formula	space group	theory	result
Hf3Co2Zn	P4/mmm	DFT-r2SCAN	Co-site μ_spin magnitude (incl. SOC) 1.49 μB
K5NaCl6	C2/m	r2SCAN+rVV10	mh* at 2° from [101] 3.7 m_0; hole effective mass along [010] 3.9 m_0; mh* at 2° from [10−1] 4.0 m_0
Rb3RuH7	Fmm2	r2SCAN+SOC	valence-band spin splitting 0.00 meV; spin splitting of the conduction band 0.00 meV
PtIrBr7	C222_1, no. 20	r2SCAN+rVV10	ρ 6.66 g cm⁻³; energy above the convex hull of competing phases 24 meV/atom; atomization energy per atom 3.00 eV/atom
AgTaO3	Pm-3m	DFT-HSE06	calculated minimum direct band gap 3.77 eV
ordered HgS0.5Se0.5	Pmc2_1, no. 26	DFT-r2SCAN	lowest ω_opt(Γ) (< 0 if imaginary) 16.10 cm⁻¹
Ti3TcO	P4/mmm, no. 123	DFT-r2SCAN	net magnetic moment μ 0.00 Bohr magnetons per atom
Mn7V5O16	P2_1/c, no. 14	r2SCAN+U	shortest Mn–O bond length 1.94 Å; shortest V–O bond length 1.98 Å